Calculated properties

When the interface of InAlAs (In fraction 0.125) with AlAsP (P fraction 0.4375) grown on GaAs(001) is calculated with HSE06 + spin-orbit coupling, the conduction band step from the first layer to the second layer is -0.242 eV, the valence band step from the second layer to the first layer is 0.287 eV, the computed band gap of the first layer is 1.869 eV and the computed band gap of the second layer is 1.914 eV.

When francium technetium fluoride (FrTcF₈) in P4/nmm, tetragonal is calculated with r2SCAN shifted to the HSE06 gap + spin-orbit coupling, the computed absorption onset relative to the band gap is 0.36 eV, the energy at which direct absorption first reaches 10 per micrometre is 3.67 eV, the direct absorption coefficient at 589 nm is 0.00 per μm and the ideal solar cell efficiency for a 0.5 μm thick absorber with direct absorption only is 5.5 %.

We ran r²SCAN on Y2RhGe2 in C2/m and found that its ħω_p is 2.78 eV, its rms electron group velocity at E_F is 3.91 ×10⁵ m/s, its ρλ is 27.0 ×10⁻¹⁶ Ω m², its minimum plasma frequency is 2.22 eV, its ħω_p (max) is 3.43 eV and its ρ × λ (best axis) is 20.7 ×10⁻¹⁶ Ω m².

We ran r²SCAN on lanthanum gallium nitride (La₄GaN₂) in Cmcm, orthorhombic and found that its Ga 4p orbital occupancy per atom is 2.1, its normalized first moment of the occupied Ga 4p projected density of states about E_F is -0.96 eV, its N 2p orbital occupancy per atom is 4.0 and its normalized first moment of the occupied N 2p projected density of states about E_F is -2.76 eV.

We ran r²SCAN on the (112̄0) surface of bismuth iridium oxide (Bi₆IrO₁₂) in R3̄, rhombohedral and found that its surface ionization potential is 4.6 eV.

When valence-band holes in beta-GaS in P6₃/mmc, hexagonal is calculated with r2SCAN + spin-orbit coupling, the thermopower S with 1e+18 carriers/cm³ at 900 K is 623 μV/K, the thermopower S with 1e+19 carriers/cm³ at 900 K is 425 μV/K and the thermopower S with 1e+20 carriers/cm³ at 900 K is 229 μV/K.

We ran PBEsol+DMFT at 600 K with a fixed double counting on holmium iron germanide (Ho₃Fe₂Ge₄) in C2/m, monoclinic (remark: 4f levels left out; 4f moments left out) and found that its proportion of states on the magnetic ions at the poorer edge of the DMFT band gap, defined as 0 if the gap is absent or set by a broad band is 0.00 % and its DMFT average long-lived local moment per Fe atom is 0.79 μ_B.

We ran HISS+SOC on Mo₃S₅Se in Cm, monoclinic and found that its computed bandgap is 0.0 eV.

When ZrCu₂Al₄ intermetallic in P2₁/m, monoclinic is calculated with r²SCAN, the elastic shear modulus is 71.6 GPa, the Young modulus is 178 GPa, the Poisson ratio (ν) is 0.24, the ρ_calc is 5.05 g cm⁻³, the bulk modulus under hydrostatic loading is 113 GPa and the A_U is 0.53.

We ran HSE06 + spin-orbit coupling on valence-band holes in cesium gold telluride (CsAuTe) in Pmma, orthorhombic and found that its maximum power factor per unit relaxation time (PF/τ) at 300 K is 4.5 ×10¹⁰ W/(m K² s), its maximum power factor per unit relaxation time (PF/τ) at 600 K is 11 ×10¹⁰ W/(m K² s) and its maximum power factor per unit relaxation time (PF/τ) at 900 K is 17 ×10¹⁰ W/(m K² s).

When Ca₂Rh₅Ga₄ intermetallic in Fmmm, orthorhombic is calculated with r²SCAN (remark: metallic, and in good metals electrons carry most of the heat), the Pugh's ductility index (B/G) is 2.65, the compressional wave velocity is 4.83 km s⁻¹, the transverse elastic wave velocity v_t is 2.42 km s⁻¹, the average elastic wave velocity v_m is 2.71 km s⁻¹, the Debye temp. is 307 K and the κ_min is 0.78 W/mK.

When TaCu intermetallic in Cmcm, orthorhombic is calculated with r²SCAN, the ρ_calc is 13.72 g cm⁻³, the mean nearest-neighbour distance is 2.576 Å, the unit-cell edge length a is 2.669 Å, the length of lattice vector b is 10.54 Å, the c-axis length is 4.208 Å and the mean distance between the copper site and the 11 closest atoms is 2.696 Å.

When Er2SiO5 in P21/c is calculated with r²SCAN, the elastic constant C44 is 67.6 GPa, the elastic constant C55 is 45.3 GPa, the elastic constant C66 is 64.8 GPa, the elastic constant C15 is -20.5 GPa, the elastic constant C25 is 3.1 GPa and the elastic constant C35 is -26.4 GPa.

When Y2SiO5 in P21/c is calculated with r²SCAN, the electron self-trapping energy is 0.57 eV, the energy of the self-trapped electron level below the conduction band edge is 1.50 eV and the depth of the small electron polaron state localised on yttrium is 1.50 eV.

When N at the O position in titanium tin oxide (TiSn₇O₁₆) in Immm, orthorhombic (site 8l at 0 0.19 0.12) is calculated with HSE (remark: further charges may be stable), the charge-state transition level (0/-1) referenced to the VBM is 2.06 eV and the charge-state transition level (0/-1) under the CBM is 1.33 eV.

When Sc₂RhAu₂ intermetallic in I4/mmm, tetragonal is calculated with r²SCAN, the ρ_calc is 10.99 g cm⁻³, the formation energy with respect to competing phases is 66 meV atom⁻¹, the E_coh is 4.96 eV/atom and the electronic density of states at the Fermi level N(E_F) is 0.49 per eV per atom.

When NiB in Cmcm is calculated with HSE, the density of electronic states g(E) within roughly 0.4 eV on either side of the Fermi level is 0.192 states/eV per atom.

We ran r²SCAN on ordered W₀.₅Mo₀.₅Rh in Pmm2, orthorhombic and found that its EFG tensor eigenvalue V_zz for W is -9.79 ×10²¹ V/m², its asymmetry parameter η of the W EFG tensor is 0.68, its EFG tensor eigenvalue V_zz for Mo is -6.43 ×10²¹ V/m², its asymmetry parameter η of the Mo EFG tensor is 0.24, its magnitude of e²qQ/h at the Mo site is 3.42 MHz and its highest NQR transition frequency for Mo is 1.01 MHz.

When a complex of C at the B position and S at the N position in cubic BN is calculated with HSE (remark: C_B–S_N(0) can rearrange into a lower defect; C_B–S_N can rearrange into a lower defect), the complex binding energy for neutral pair from neutral constituents (positive if bound) is 2.31 eV.

When hafnium niobium nitride (Hf₃NbN₃) in R3m, rhombohedral is calculated with r²SCAN, the ΔE_f is -1.4 eV/atom.

We ran PET-OMAD-S+D3(BJ) (machine-learned potential) on Hg2Ge2SeS in P21/m (2 + 2 superlattice) and found that its V/N is 21 Å³/atom.

When R-3m RbLaO2(10-14) on Pm-3m SrTiO3(100) is calculated with r2SCAN+rVV10, the work of separation is 2.74 J/m2, the smallest cross-interface atomic separation is 1.91 Å and the interfacial dipole energy is -2.94 eV.

We ran r²SCAN on the (001) surface of Mn₃Co₃Ga₂ intermetallic in Pmmm, orthorhombic (MnCo-terminated, with MnGa beneath) and found that its work function φ is 4.5 eV.

We ran PET-OMAD-S (machine-learned potential) on titanium scandium nitride (Ti₆Sc₂N) in P3̄m1, trigonal and found that its lowest zone-center optical phonon frequency (negative if imaginary) is 123.0 1/cm.